Simulation summary

We ran r2SCAN meta-GGA on Tb2Al3Si2 [C2/m] and found that its density of electronic states at ε_F is 0.28 per eV per atom.